Simulation summary

Task: estimate the SevenNet-l3i5 (machine-learned potential) result for SrMgO2 [I41/amd].
Answer: formation energy from the elements -2.51 eV per atom

Task: estimate the r²SCAN+D4 result for ordered Ba0.5Sr0.5TiO3 [Fm-3m].
Answer: formation energy from the elements -3.47 eV per atom

Task: estimate the r²SCAN+U result for Mg2ZnNpO6 [R3].
Answer: formation energy from the elements -2.69 eV per atom

Task: estimate the r2SCAN result for SrLaIn2 [P2_1/m].
Answer: formation energy from the elements -0.60 eV per atom

Task: estimate the SevenNet-l3i5 (machine-learned potential) result for ScAl2F9 [P-3m1].
Answer: formation energy from the elements -3.73 eV per atom

Task: estimate the r²SCAN0 result for Sn4As3 [R-3m].
Answer: formation energy from the elements 0.02 eV per atom

Task: estimate the r2SCAN result for Sc8GaAl2 [Immm].
Answer: formation energy from the elements -0.27 eV per atom

Q: What does HSE06 give for TiAl2 [P6/mmm] (remark: doubtful: it includes the strain energy of another functional's geometry)?
A: The formation energy from the elements is -0.32 eV per atom.

Task: estimate the HSE06 result for ordered Cd1.5Hg0.5MnTe3 [P3m1] (remark: not the ground state).
Answer: formation energy from the elements -0.59 eV per atom

Q: What does r2SCAN give for NaMgAuF6 [P312]?
A: The formation energy from the elements is -2.30 eV per atom.

Q: What does r2SCAN give for CrRhPt2 [P4/mmm]?
A: The formation energy from the elements is -0.29 eV per atom.

Q: What does r2SCAN give for MnAlAsSe [R3m]?
A: The formation energy from the elements is -0.76 eV per atom.

Q: What does r2SCAN give for TiTaMoRh [F-43m]?
A: The formation energy from the elements is -0.50 eV per atom.

Task: estimate the r2SCAN result for Th2Mn6CoNiP24 [R-3].
Answer: formation energy from the elements -0.54 eV per atom

Task: estimate the HSE06 result for ordered ZnSe0.25S0.75 [P-43m].
Answer: formation energy from the elements -0.94 eV per atom

Q: What does r²SCAN+rVV10 give for YAsSe4 [P-1]?
A: The formation energy from the elements is -0.89 eV per atom.

Q: What does SCAN give for KSbSe2 [P-1]?
A: The formation energy from the elements is -0.76 eV per atom.

Q: What does r2SCAN give for Sc16RuMo7O48 [Fmmm]?
A: The formation energy from the elements is -2.99 eV per atom.

Q: What does r²SCAN+rVV10 give for C5H7BrO2Pd [P-1]?
A: The formation energy from the elements is -0.30 eV per atom.

Task: estimate the r2SCAN result for Tl2CuZnScSe4 [R3m].
Answer: formation energy from the elements -0.91 eV per atom

Task: estimate the r2SCAN result for Cu3Au-type Ni3Pt.
Answer: formation energy from the elements -0.09 eV per atom

Q: What does PBEsol give for La2PdAuAg4 [P1] (ordered, space group P1, 67% unlike pairs)?
A: The formation energy from the elements is -0.37 eV per atom.

Task: estimate the r2SCAN result for Ti3W2O12 [Pbcn].
Answer: formation energy from the elements -2.74 eV per atom

Task: estimate the PET-OMat-S (machine-learned potential) result for Ru3InSiGe [I4/mmm].
Answer: formation energy from the elements -0.26 eV per atom